First-principles data

Ga₂Mn₃O₈ [C2/m]; r2SCAN+U shifted to the HSE06 gap; refractive index at long wavelengths: 2.13; electronic permittivity: 4.53; refractive index at 589 nm: 2.21; birefringence at long wavelengths: 0.151; birefringence at 589 nm: 0.145; Abbe number: 17
MnYF₇ [P2₁/c]; r2SCAN+U shifted to the HSE06 gap; refractive index at long wavelengths: 1.61; electronic permittivity: 2.58; refractive index at 589 nm: 1.63; birefringence at long wavelengths: 0.017; birefringence at 589 nm: 0.018; Abbe number: 38